First-principles data

r2SCAN+rVV10 gives KCu3S2 (C2/m) a compression modulus of 55 GPa.

r²SCAN gives monoclinic In1 S3 Y1 (P2_1/m, no. 11) a compression modulus of 38 GPa.

r²SCAN predicts that tetragonal Cd1 Mg1 P4 Sn2 (I-4, no. 82) has a compression modulus of 64 GPa.

Experiment gives KCoF3 (Pm-3m) a bulk modulus of 76.49 GPa (perovskite, 298 K, isothermal, ultrasonic pulse). r2SCAN+U gives perovskite KCoF3 (Pm-3m) a compression modulus of 82 GPa.

r²SCAN gives Ni8GeSi7 (P-1) a compression modulus of 176 GPa.

HSE06 predicts that rhombohedral Au1 F6 Sb1 (R-3, no. 148) has a compression modulus of 4 GPa.

r²SCAN predicts that tetragonal Al8 Mn4 Tb1 (I4/mmm, no. 139) has a compression modulus of 96 GPa.

r²SCAN gives orthorhombic Ca1 O4 Rh2 (Pnma, no. 62) a compression modulus of 203 GPa.

r²SCAN predicts that orthorhombic Sb1 Sn1 Ta1 (Fddd, no. 70) has a compression modulus of 119 GPa.

r²SCAN gives orthorhombic Cu1 Pd1 Rh1 Sc1 (Pmmm, no. 47) a compression modulus of 162 GPa.

r²SCAN predicts that tetragonal Ba1 Mg6 Sn2 (P4/mmm, no. 123) has a compression modulus of 40 GPa.

r²SCAN predicts that RuGa2 (P4/mmm) has a compression modulus of 146 GPa.

GGA-PBEsol gives orthorhombic Al3 Cu1 Ru2 (Cmmm, no. 65) a compression modulus of 188 GPa.

r2SCAN+U gives orthorhombic Mn11 O16 Zn1 (C222, no. 21) a compression modulus of 145 GPa.

PET-OMat-S (machine-learned potential) predicts that trigonal Mo1 N2 V1 (P312, no. 149) has a compression modulus of 333 GPa.

r2SCAN+rVV10 predicts that monoclinic C12H12Br2CdN2 (C2/c, no. 15) has a compression modulus of 17 GPa.